Zn2AgMg (space group P4mm, no. 99) by r2SCAN -> width of hyperbolic range 0.00 eV, mean interband ε2 from 800 to 2500 nm 52